Formula; Symmetry; Theory; Net moment per formula unit [μB]
FePd3Al4; #229; r²SCAN; 1.73
AlMoO4; #12; r²SCAN; 0.00
Na2MgSe2; #60; r²SCAN; 0.00
HgNi4O5; #166; r²SCAN+U; 0.00